Calculated properties

1. Ac$_{2}$AlP$_{3}$ [Pnma]: r2SCAN unit cell volume (24 atoms) 616.3 Å³